| crystal | space group | system | functional | remark | result |
|---|---|---|---|---|---|
| AgCu2AsTe4 | I-42m | - | HSE06 | - | calculated band gap 0.06 eV |
| InNb6S8 | P-3, #147 | - | r²SCAN | - | occupied S 3p band centre relative to E_F -4.58 eV |
| amorphous Al60Si32B8 oxynitride with 50% N | - | - | r2SCAN+rVV10 | a learned potential made the glass | vibrational specific heat (harmonic, T = 100 K) 0.202 J/(g K); vibrational specific heat (harmonic, T = 150 K) 0.368 J/(g K); vibrational specific heat (harmonic, T = 200 K) 0.519 J/(g K); vibrational specific heat (harmonic, T = 250 K) 0.648 J/(g K); vibrational specific heat (harmonic, T = 300 K) 0.754 J/(g K); vibrational specific heat (harmonic, T = 400 K) 0.907 J/(g K) |
| wurtzite MgTe | P63mc | - | r2SCAN and r2SCAN+rVV10 | signs depend on the cell's orientation | linear electrooptic coefficient r33 (ionic term) 0.83 pm/V; linear electrooptic coefficient r51 (ionic term) -0.22 pm/V; linear electrooptic coefficient r13 (ionic term) -0.27 pm/V |
| MnAg2 | P4/nmm, #129 | - | r²SCAN | not the ground state; doubtful | spin polarization near the Fermi level -48.28 % |
| SrNbAsO6 | P312 | - | r²SCAN | - | frequency of the most intense Raman mode 671 cm⁻¹; area fraction of the most intense Raman line in per cent 43; scattering efficiency of the most intense Raman band 320 ×10⁻⁹ per cm per sr; total Raman scattering efficiency 740 ×10⁻⁹ per cm per sr; isotropic average of the electronic dielectric tensor 3.79 |
| MgRhPt6 | P4/mmm, #123 | - | r²SCAN | - | ε_2 at 0.5 eV excluding the intraband (Drude) term 115; ε_2 at 0.75 eV excluding the intraband (Drude) term 75; ε_2 at 1 eV excluding the intraband (Drude) term 57; ε_2 at 1.25 eV excluding the intraband (Drude) term 46; ε_2 at 1.5 eV excluding the intraband (Drude) term 38; ε_2 at 2 eV excluding the intraband (Drude) term 25 |
| Al2SiO5 | Pnnm, #58 | O vacancy defect (VO), Wyckoff position 4g (0.08, 0.14, 0), chemical potential limit giving the lowest defect formation energy | r2SCAN with HSE06 band edges | further charges may be stable | formation energy (E_F = E_g/2) 1.58 eV |
| thortveitite-type Sc2Ge2O7 | - | at p = 6 GPa | HSE06+BSE | - | median optical transition energy 8.486 eV |
| Fe2PtB2 | P4/mbm, #127 | - | SevenNet-0 (machine-learned potential) | doubtful: it relaxed to a cell whose proportions differ from the given one's by over 8% | V/N 10.0 Å^3/atom |
| Ba3Sn2 | P43212 | - | r2SCAN+rVV10 | - | bulk modulus K 29 GPa |
| Sb3Se4 | C2/m | (20-3) surface | r2SCAN+D4 | perhaps lowered by a distortion | E_surf 0.17 J m⁻² |
| Tl2PuSbTe4 | P2/m, #10 | - | r2SCAN+rVV10 | - | minimum Sb–Te interatomic distance 3.10 angstrom; minimum Pu–Te interatomic distance 3.13 angstrom; minimum Tl–Te interatomic distance 3.40 angstrom |
| FeNi9Zn2 | P4/mmm, #123 | -2% biaxial strain parallel to (001) | PET-OMat-S (machine-learned potential) | - | V/N 11.0 Å^3/atom |
| RbCaSbI6 | P312, #149 | - | SG4 | - | bulk modulus K 7 GPa |
| AgCu3 | R-3m | (11-20) surface, 5.3 Å film | r²SCAN | - | workfunction 4.31 eV |